First-principles data

Formula, Space group, Method, ΔE_vac across an isolated layer [eV]
alpha-titanium nitride iodide, #59, r²SCAN+rVV10, 0.00